| Compound | Symmetry | System | Functional | Remark | Result |
|---|---|---|---|---|---|
| Na₈GeAs₄ | Fd3̄m | Ge interstitial (Geᵢ), in the growth that favours it most | r2SCAN with HSE06 band edges | - | energy of defect formation with the Fermi level at the gap centre 0.65 eV |
| C10H18N2O2 | P-1 | - | r2SCAN+rVV10 | - | E_f -0.16 eV/atom |
| Rb₂Cu₂VTe₄ | C222 | - | r2SCAN+rVV10 | - | minimum V–Te interatomic distance 2.58 Å; minimum Cu–Te interatomic distance 2.59 Å; minimum Rb–Te interatomic distance 3.73 Å |
| Rb₃H₂(BH₄) | Cmc2₁ | - | r2SCAN | - | c-axis hole mass mh,c 2.9 m₀; mh* (∥ a) 3.6 m₀; mh* along b 10 m₀ |
| parawollastonite (CaSiO3) | P21/c | - | r2SCAN | without LO-TO splitting | maximum zone-center phonon frequency (no LO-TO splitting) 1133 cm-1 |
| ordered ScHf₀.₅Zr₀.₅P₂ | P2/m | - | r2SCAN | - | R(450 nm) 41 %; R(550 nm) 35 %; R(633 nm) 32 %; R(650 nm) 32 % |
| Ag2HgSiSe4 | Pmn21 | - | HSE06 | - | calculated VBM–CBM gap 1.04 eV |
| RuBiSe | P2₁/c | - | PBEsol | - | polycrystalline transverse sound velocity 2.654 km s⁻¹; elastic-constant Debye temperature TD 319.5 K |
| Sr₂B₂O₅ | P1̄ | - | r2SCAN | - | C45 -10.7 GPa; C46 11.2 GPa; C56 -4.2 GPa |
| UPdSn | P63/mmc | - | r2SCAN | - | average volume per atom 20.9 Å3/atom |
| BiCuO(AsO₄) | P1̄ | - | r2SCAN+U | - | E_above_hull 22 meV atom⁻¹; density 6.48 g/cm^3; E_form (SOC) -1.270 eV/atom |
| NpO₂(NO₃)₂·3H₂O | P1̄ | - | r2SCAN+rVV10 | - | E_above_hull 0.0 meV atom⁻¹; cohesive energy Ec 4.20 eV/atom; density 3.60 g/cm^3; E_form (SOC) -1.209 eV/atom |
| IrRh | P4/mmm | - | r2SCAN | - | lattice constant a 2.697 Å; c lattice constant 3.834 Å; density 17.57 g/cm^3; average nearest-neighbor distance 2.697 Å |
| BaPd₄SnAs₂ | P4/mmm | - | r2SCAN | - | product of resistivity and electron mean free path along the least favourable axis 24.2 ×10⁻¹⁶ Ω m² |
| LaSm₃N₄ | Pm3̄m | - | r2SCAN | - | average volume per atom 16.8 Å3/atom |
| Ti₂TaGaC₂ | P6₃/mmc | - | r2SCAN | - | E_f -0.88 eV/atom |
| YSnS | P4/nmm | - | r2SCAN | - | minimum Y–S interatomic distance 2.77 Å; smallest tin–tin separation d_min 2.82 Å |
| La2Si2O7 | P1 | Cl on O's site, site 1a at 0.64 0.04 0.01, in the growth that favours it most | r2SCAN with HSE06 band edges | further charges may be stable | E_f(q = +1, EF = E_VBM) -1.54 eV |
| Cd2HgSeTe2 | Cm | - | r2SCAN | - | calculated maximum gap around the Fermi energy 0.451 eV; calculated energy gap between occupied and unoccupied states 0.451 eV |
| C₉H₁₄F₆N₃P | P1̄ | - | r2SCAN+rVV10 | - | 2p-projected electron count per C site in the occupied bands 2.8; occupied C 2p band center relative to the valence band maximum -4.79 eV; 1s-projected electron count per H site in the occupied bands 0.6; occupied H 1s band center relative to the valence band maximum -5.02 eV; 3p-projected electron count per P site in the occupied bands 0.8; occupied P 3p band center relative to the valence band maximum -7.61 eV |
| MgCdZnO₃ | P3m1 | - | PBEsol+D3 | - | average volume per atom 13.2 Å3/atom |
| Sc₃Mg₄Al | Immm | (011)-oriented surface, terminated by Mg over Sc and Mg | r2SCAN | - | WF 3.47 eV |
| Hf₈Cu₅Pb₂ | P4/mmm | - | r2SCAN | - | E_f -0.12 eV/atom |
| Li3VO4 | Pmn21 | (010) surface | PBEsol | - | surface ionization potential 6.30 eV |